* cubic CsRbAgAsCl6 in F-43m: DFT (r2SCAN) cell volume (40 atoms) 1115 Å³